Simulation summary

PBEsol run on Ba₂Tl₂O₅ [No. 46], +2.4% biaxial strain in the (001) plane, other dimensions held finished: lowest optical-branch frequency at the BZ center (negative for an imaginary mode) = -269.5 cm⁻¹
r²SCAN run on LaAuGa4 [P21/m] finished: electronic density of states N(EF) with SO coupling = 0.36 per eV per atom
r²SCAN run on YbAuSn [No. 44] finished: ε2^inter(3 eV) = 12, ε2^inter(5 eV) = 7.6
r2SCAN+rVV10 run on C₆H₄Cl₂N₂NiO [No. 13] finished: largest spin magnetic moment in an atom-centered sphere = 1.59 μB, splitting between spin-up and spin-down bands averaged over the top 1 eV of filled states = 0.005 eV, avg. spin splitting (CBM to CBM + 1 eV) = 0.006 eV, stabilization energy of the best altermagnetic state over the best competing magnetic state = 0.2 meV per magnetic atom
r2SCAN+rVV10 with HSE06 band edges run on Cr(110) on ZrSiO4(100) (zircon structure) finished: n-type Schottky barrier = 1.79 eV
r2SCAN shifted to the HSE06 gap+SOC run on Na₄UO₅ [No. 87] finished: ordinary-ray index of refraction at a wavelength of 589 nm = 1.87, n (E ∥ c, λ = 589 nm) = 1.80
r2SCAN and HSE06 run on K3Cu2O4 [Cmcm] finished: wavenumber of the most intense infrared band = 512 cm⁻¹, intensity of the strongest IR band = 791 km/mol, IR intensity summed over all modes = 2834 km/mol, highest polar LO phonon frequency = 656 cm⁻¹
r²SCAN run on ZnAl₂SnP₄ [No. 121] finished: lattice contribution to the thermal conductivity along a at 300 K (Boltzmann transport, r2SCAN functional) = 37.25 W/(m K), b-axis κl at T = 300 K obtained by solving the BTE with the r²SCAN functional = 37.25 W/(m K), c-axis phonon thermal conductivity κph at T = 300 K (Boltzmann transport equation, r²SCAN meta-GGA) = 27.85 W/(m K), cutoff MFP giving half of the total lattice thermal conductivity at 300 K by the BTE with the r2SCAN meta-GGA = 422.9 nm, isotopically pure average lattice thermal conductivity at 300 K (r2SCAN, BTE) = 35.94 W/(m K), fractional four-phonon contribution to the inverse lifetime of heat-carrying phonons at 300 K from Boltzmann transport theory at the r2SCAN level = 6.6 %